Q: What does r²SCAN shifted to the HSE06 gap give for Pa(SO4)2F [P-3m1]?
A: The energy at which direct absorption first reaches 1 per micrometre is 3.62 eV, the theoretical onset energy in excess of the band gap Eg is 0.00 eV, the energy at which direct absorption first reaches 10 per micrometre is 3.74 eV, the optical absorption coefficient for vertical transitions at a wavelength of 589 nm is 0.00 per μm and the η_max of an ideal 0.5 μm thick solar cell (direct transitions only) is 0.8 %.